{"formula": "La3Au2Sb3", "sg": "P63/mmc", "xc": "r2SCAN+rVV10", "sunlight absorbed by an opaque piece [%]": 53, "daylight through a 10 nm film [%]": 28, "width of hyperbolic range [eV]": 0.00, "mean interband ε2 from 800 to 2500 nm": 15}
{"formula": "PdBa", "sg": "Pnma", "xc": "r²SCAN", "sunlight absorbed by an opaque piece [%]": 52, "daylight through a 10 nm film [%]": 37, "width of hyperbolic range [eV]": 0.00, "mean interband ε2 from 800 to 2500 nm": 27}
{"formula": "SnPb3Se4", "sg": "P4/mmm", "xc": "r2SCAN+rVV10", "sunlight absorbed by an opaque piece [%]": 49, "daylight through a 10 nm film [%]": 15, "width of hyperbolic range [eV]": 0.00, "mean interband ε2 from 800 to 2500 nm": 5.8}
{"formula": "Ag2CaTeS4", "sg": "Imma", "xc": "r²SCAN", "sunlight absorbed by an opaque piece [%]": 53, "daylight through a 10 nm film [%]": 23, "width of hyperbolic range [eV]": 0.00, "mean interband ε2 from 800 to 2500 nm": 11}
{"formula": "LaCuPF", "sg": "P4/nmm", "xc": "r²SCAN", "sunlight absorbed by an opaque piece [%]": 64, "daylight through a 10 nm film [%]": 35, "width of hyperbolic range [eV]": 0.00, "mean interband ε2 from 800 to 2500 nm": 3.8}
{"formula": "SnZrNa2Se4", "sg": "P2/m", "xc": "r2SCAN+rVV10", "sunlight absorbed by an opaque piece [%]": 67, "width of hyperbolic range [eV]": 0.00, "mean interband ε2 from 800 to 2500 nm": 3.5}